Compound; Symmetry; Functional; Remark; B/G ratio; Longitudinal sound velocity [km s⁻¹]; Speed of sound (transverse waves) [km s⁻¹]; Average elastic wave velocity v_m [km s⁻¹]; Θ_D [K]; Lower limit of lattice thermal conductivity [W/(m K)]
Ca2Au3In6; P-62m, no. 189; r2SCAN; metallic, and in good metals electrons carry most of the heat; 3.26; 3.26; 1.52; 1.71; 175; 0.41
Ca2MgIr2In3; Cm, no. 8; r2SCAN; metallic, and in good metals electrons carry most of the heat; 2.17; 3.77; 2.02; 2.25; 238; 0.55
CuAu2Sn4; C2/m, no. 12; r2SCAN; metallic, and in good metals electrons carry most of the heat; 2.65; 3.36; 1.68; 1.89; 199; 0.47
LiPrGe; P-62m, no. 189; r2SCAN; -; 1.42; 4.54; 2.73; 3.02; 317; 0.69
Fe3Zn; Cmmm; r2SCAN; metallic, and in good metals electrons carry most of the heat; 2.25; 5.56; 2.94; 3.28; 425; 1.2
Ba2MnSi2O7; P-421m; r2SCAN+U; -; 2.31; 5.61; 2.94; 3.29; 391; 1.0
MgZr2Rh3; Cmmm; r2SCAN; metallic, and in good metals electrons carry most of the heat; 3.40; 5.13; 2.36; 2.66; 309; 0.84
Y3InS6; Cmc21; r2SCAN; -; 2.14; 5.21; 2.80; 3.12; 324; 0.73
Zr5VAu2; P-4m2; r2SCAN; metallic, and in good metals electrons carry most of the heat; 2.04; 4.72; 2.57; 2.86; 314; 0.74
Ta6Nb3Mo; P21/m, no. 11; r2SCAN; metallic, and in good metals electrons carry most of the heat; 3.46; 4.49; 2.05; 2.31; 263; 0.70
Mn4OF8; Cc; r2SCAN+U; -; 1.84; 3.94; 2.21; 2.46; 307; 0.81
Zn3In2S6; P3m1, no. 156; r2SCAN+rVV10; -; 2.66; 4.82; 2.41; 2.71; 291; 0.70
BaAl4O7; Pnma, no. 62; r2SCAN; -; 1.59; 6.37; 3.73; 4.13; 515; 1.3
Ba2NiNbO6; Fm-3m, no. 225; r2SCAN+U; metallic, and in good metals electrons carry most of the heat; 2.00; 5.91; 3.23; 3.60; 456; 1.2
SrAu2Se2; I41/amd, no. 141; r2SCAN+rVV10; -; 4.19; 2.54; 1.08; 1.22; 122; 0.30
KAg3Mn(CN)6; P312, no. 149; r2SCAN; -; 3.24; 3.58; 1.68; 1.89; 210; 0.54
MgNi2H3; Cmce, no. 64; r2SCAN; metallic, and in good metals electrons carry most of the heat; 2.02; 6.33; 3.46; 3.86; 585; 1.9
TmCoC2; Amm2; r2SCAN; metallic, and in good metals electrons carry most of the heat; 1.75; 6.03; 3.43; 3.82; 504; 1.4
Mn5Sb4; I4/m; r2SCAN; metallic, and in good metals electrons carry most of the heat; 2.05; 3.30; 1.80; 2.00; 211; 0.48
Ag2BiAlSe4; Pmn21, no. 31; r2SCAN+rVV10; -; 4.02; 3.03; 1.31; 1.48; 147; 0.35
La3PO3; C2/m, no. 12; r2SCAN; -; 3.22; 4.69; 2.20; 2.47; 268; 0.67
CeAuIn; P-62m, no. 189; r2SCAN; metallic, and in good metals electrons carry most of the heat; 2.27; 3.51; 1.85; 2.07; 211; 0.47
SrBiRuO6; P-31c; r2SCAN; -; 2.26; 4.89; 2.58; 2.89; 349; 0.92
Ba3GaS4Cl; Pnma; r2SCAN+rVV10; -; 2.05; 4.16; 2.26; 2.52; 249; 0.53